Computed values

Task: estimate the r2SCAN result for ZnAuMg in P6₃/mmc, hexagonal.
Answer: conventional cell volume 101.8 Å³ and number of atoms in the cell 6

Q: What does r2SCAN+rVV10 give for CsBiSiS4 in P21/c?
A: The volume of the unit cell (Z = 4) is 781.2 Å³.

Task: estimate the HSE06 result for Zn₄Mn in Im3̄m, cubic (remark: not the ground state).
Answer: unit cell volume (10 atoms) 206.9 Å³

Q: What does r2SCAN give for PdFeV₆ in Pm3̄, cubic?
A: The volume of the conventional unit cell (Z = 1) is 105.0 Å³.

Task: estimate the rev-vdW-DF2 result for β-NaFeO2-type GaLiSe₂.
Answer: unit cell volume (Z = 4) 377.6 Å³

Task: estimate the MACE-MPA-0 (machine-learned potential) result for IrV in C2/m, monoclinic.
Answer: conventional cell volume (Z = 2) 55.28 Å³ and volume per atom 13.82 Å³

Q: What does r2SCAN give for Zn₈S₇Se in P3m1, trigonal?
A: The cell volume (16 atoms) is 319.3 Å³.

Task: estimate the PET-OMat-S (machine-learned potential) result for Al₂Co₆Zr₃Y in R3m, rhombohedral.
Answer: cell volume (hexagonal axes) 531.2 Å³, number of atoms in the cell 36 and volume per atom 14.75 Å³

Task: estimate the HSE06 result for Zn₃MgTeS₂Se in Amm2, orthorhombic.
Answer: unit cell volume 378.7 Å³, number of formula units Z 2 and volume per atom 23.67 Å³

Task: estimate the PET-OMat-S (machine-learned potential) result for Ti2TaNi3Ge3 in Amm2.
Answer: unit cell volume (Z = 2) 254.2 Å³

Q: What does PBE give for Ru₂Sc₄CsTe in P4/nmm, tetragonal?
A: The cell volume (Z = 2) is 477.1 Å³.

Q: What does PBEsol give for Al₇PAs₄Sb₂ in R3m, rhombohedral?
A: The unit cell volume (hexagonal axes) is 1016 Å³ and the number of formula units Z is 3.

Q: What does r2SCAN+rVV10 give for cotunnite-type CaF₂?
A: The unit-cell volume is 145.0 Å³, the number of atoms in the cell is 12 and the volume per atom is 12.08 Å³.

Q: What does r2SCAN give for MoCrSi₃C₅ in R3m, rhombohedral?
A: The cell volume (hexagonal axes, Z = 3) is 333.0 Å³ and the volume per atom is 11.10 Å³.

Q: What does PBEsol give for SnCSi₂O₈ in Pm, monoclinic?
A: The unit-cell volume (Z = 1) is 128.9 Å³.

Task: estimate the r2SCAN result for CuRh₅W₄ in Pmmm, orthorhombic.
Answer: unit-cell volume 142.9 Å³ and number of formula units Z 1